Formula, Space group, Theory, Result
ZnBaSiS4, Fdd2, r2SCAN with spin–orbit coupling, spin-splitting energy ΔE (VB) 0.00 meV; spin-splitting energy ΔE (CB) 0.00 meV
ReLi2Na3O6, C2/m, r2SCAN with spin–orbit coupling, spin-splitting energy ΔE (VB) 0.00 meV; k-linear spin-splitting coefficient of the valence band 0.00 eV Å; spin-splitting energy ΔE (CB) 0.00 meV; conduction band spin splitting parameter α_c 0.00 eV Å
BiCa2Na3O6, Fddd, r2SCAN with spin–orbit coupling, spin-splitting energy ΔE (VB) 0.00 meV; k-linear spin-splitting coefficient of the valence band 0.00 eV Å; spin-splitting energy ΔE (CB) 0.00 meV; conduction band spin splitting parameter α_c 0.00 eV Å
Sn3GeO8, Immm, r2SCAN with spin–orbit coupling, spin-splitting energy ΔE (VB) 0.00 meV; k-linear spin-splitting coefficient of the valence band 0.00 eV Å; spin-splitting energy ΔE (CB) 0.00 meV; conduction band spin splitting parameter α_c 0.00 eV Å
ZrCdK2O4, P2/m, r2SCAN with spin–orbit coupling, spin-splitting energy ΔE (VB) 0.00 meV; k-linear spin-splitting coefficient of the valence band 0.00 eV Å; spin-splitting energy ΔE (CB) 0.00 meV; conduction band spin splitting parameter α_c 0.00 eV Å
Rb2PtO6H6, R-3, r2SCAN with spin–orbit coupling, spin-splitting energy ΔE (VB) 0.00 meV; k-linear spin-splitting coefficient of the valence band 0.00 eV Å; spin-splitting energy ΔE (CB) 0.00 meV; conduction band spin splitting parameter α_c 0.00 eV Å
SrB2Se4, R-3, r2SCAN with spin–orbit coupling, spin-splitting energy ΔE (VB) 0.00 meV; k-linear spin-splitting coefficient of the valence band 0.00 eV Å; spin-splitting energy ΔE (CB) 0.00 meV; conduction band spin splitting parameter α_c 0.00 eV Å
BaCuPaS4, P21/m, r2SCAN with spin–orbit coupling, spin-splitting energy ΔE (VB) 0.00 meV; k-linear spin-splitting coefficient of the valence band 0.00 eV Å; spin-splitting energy ΔE (CB) 0.00 meV; conduction band spin splitting parameter α_c 0.00 eV Å
tetralithium orthosilicate (Li4SiO4), Cmcm, r2SCAN with spin–orbit coupling, spin-splitting energy ΔE (VB) 0.00 meV; k-linear spin-splitting coefficient of the valence band 0.00 eV Å; spin-splitting energy ΔE (CB) 0.00 meV; conduction band spin splitting parameter α_c 0.00 eV Å
CaSr3F8, I4/mmm, r2SCAN with spin–orbit coupling, spin-splitting energy ΔE (VB) 0.00 meV; k-linear spin-splitting coefficient of the valence band 0.00 eV Å; spin-splitting energy ΔE (CB) 0.00 meV; conduction band spin splitting parameter α_c 0.00 eV Å
V2NaCsO6, C2/c, r2SCAN with spin–orbit coupling, spin-splitting energy ΔE (VB) 0.00 meV; k-linear spin-splitting coefficient of the valence band 0.00 eV Å; spin-splitting energy ΔE (CB) 0.00 meV; conduction band spin splitting parameter α_c 0.00 eV Å
cesium hexafluorohafnate (Cs2HfF6), P-3m1, r2SCAN with spin–orbit coupling, spin-splitting energy ΔE (VB) 0.00 meV; k-linear spin-splitting coefficient of the valence band 0.00 eV Å; spin-splitting energy ΔE (CB) 0.00 meV; conduction band spin splitting parameter α_c 0.00 eV Å
C11H9Cl2NO5, P-1, r2SCAN with spin–orbit coupling, spin-splitting energy ΔE (VB) 0.00 meV; k-linear spin-splitting coefficient of the valence band 0.00 eV Å; spin-splitting energy ΔE (CB) 0.00 meV; conduction band spin splitting parameter α_c 0.00 eV Å
Mo3Zn2O8, P63mc, r2SCAN with spin–orbit coupling, spin-splitting energy ΔE (VB) 6 meV; spin-splitting energy ΔE (CB) 3 meV
C12H9BrClN3O3, Cc, r2SCAN with spin–orbit coupling, spin-splitting energy ΔE (VB) 0.00 meV; spin-splitting energy ΔE (CB) 0.00 meV
C10H8BCl2N2, P-1, r2SCAN with spin–orbit coupling, spin-splitting energy ΔE (VB) 0.00 meV; k-linear spin-splitting coefficient of the valence band 0.00 eV Å; spin-splitting energy ΔE (CB) 0.00 meV; conduction band spin splitting parameter α_c 0.00 eV Å
AlInCdCl6, P312, r2SCAN with spin–orbit coupling, spin-splitting energy ΔE (VB) 5 meV; spin-splitting energy ΔE (CB) 0.00 meV; conduction band spin splitting parameter α_c 0.07 eV Å
HfMgK2Te4, P2/m, r2SCAN with spin–orbit coupling, spin-splitting energy ΔE (VB) 0.00 meV; k-linear spin-splitting coefficient of the valence band 0.00 eV Å; spin-splitting energy ΔE (CB) 0.00 meV; conduction band spin splitting parameter α_c 0.00 eV Å
AlBa3As3, Pnma, r2SCAN with spin–orbit coupling, spin-splitting energy ΔE (VB) 0.00 meV; k-linear spin-splitting coefficient of the valence band 0.00 eV Å; spin-splitting energy ΔE (CB) 0.00 meV; conduction band spin splitting parameter α_c 0.00 eV Å
YZnCl5, C2/c, r2SCAN with spin–orbit coupling, spin-splitting energy ΔE (VB) 0.00 meV; k-linear spin-splitting coefficient of the valence band 0.00 eV Å; spin-splitting energy ΔE (CB) 0.00 meV; conduction band spin splitting parameter α_c 0.00 eV Å
C16H20F12O4, P-1, r2SCAN with spin–orbit coupling, spin-splitting energy ΔE (VB) 0.00 meV; k-linear spin-splitting coefficient of the valence band 0.00 eV Å; spin-splitting energy ΔE (CB) 0.00 meV; conduction band spin splitting parameter α_c 0.00 eV Å
Hg3(AsO4)2, P21/c, r2SCAN with spin–orbit coupling, spin-splitting energy ΔE (VB) 0.00 meV; k-linear spin-splitting coefficient of the valence band 0.00 eV Å; spin-splitting energy ΔE (CB) 0.00 meV; conduction band spin splitting parameter α_c 0.00 eV Å
Ti3HfBa4O12, I4mm, r2SCAN with spin–orbit coupling, spin-splitting energy ΔE (VB) 0.00 meV; spin-splitting energy ΔE (CB) 0.00 meV
ZnSr2PN, P21/m, r2SCAN with spin–orbit coupling, spin-splitting energy ΔE (VB) 0.00 meV; k-linear spin-splitting coefficient of the valence band 0.00 eV Å; spin-splitting energy ΔE (CB) 0.00 meV; conduction band spin splitting parameter α_c 0.00 eV Å